the indium aluminum gallium nitride InAl$_{4}$GaN$_{6}$ (space group P3m1, trigonal) was studied in PET-OMat-S (machine-learned potential), where its unit cell volume equals 139.8 Å³, its number of atoms in the cell equals 12 and its volume per atom equals 11.65 Å³. Within PET-MAD-S 1.6 (machine-learned potential), Ba2CaMgCd2P2As2 (space group Cm) is found to have a unit-cell volume (Z = 2) of 524.9 Å³ and a volume per atom of 26.24 Å³. the copper cadmium tin telluride Cu$_{2}$CdSnTe$_{4}$ (space group I$\bar{4}$2m, tetragonal) was studied in DFT (PBEsol), where its cell volume V equals 472.0 Å³, its number of atoms in the cell equals 16 and its volume per atom equals 29.50 Å³. Within r2SCAN meta-GGA, Sc2RuZn (space group Fm-3m) is found to have a cell volume (Z = 4) of 275.2 Å³. Within AM05, ordered K$_{0.5}$Li$_{0.5}$Te (space group P6$_{3}$/mmc, hexagonal) is found to have a volume of the conventional unit cell (8 atoms) of 283.1 Å³. Mg3Y2Mn (space group P4/mmm) was studied in rMS-RPBEl (remark: doubtful: it relaxed to a cell whose proportions differ from the given one's by over 8%), where its unit cell volume (6 atoms) equals 150.9 Å³. the niobium technetium antimonide NbTc$_{2}$Sb (space group Fm$\bar{3}$m, cubic) was studied in r2SCAN+rVV10, where its volume of the conventional unit cell (Z = 4) equals 257.1 Å³. intermetallic MgIn$_{3}$ (space group Pm$\bar{3}$m, cubic) was studied in DFT (PBEsol), where its conventional cell volume (4 atoms) equals 94.24 Å³. Within PBE+D3(BJ), ScInSe3 (space group P3m1) is found to have a conventional cell volume of 130.3 Å³ and a number of formula units Z of 1. Within DFT (PBEsol), HfSi6C7 (space group R3m) is found to have a volume of the conventional unit cell (hexagonal axes) of 464.0 Å³ and a number of atoms in the cell of 42. Within r2SCAN+D3(BJ)-ATM, intermetallic RuIrCu (space group P4/nmm, tetragonal) is found to have a volume of the unit cell of 78.53 Å³ and a number of formula units Z of 2. the ruthenium tungsten oxide RuWO$_{5}$ (space group Amm2, orthorhombic) was studied in PET-OMat-S (machine-learned potential), where its cell volume (14 atoms) equals 187.4 Å³.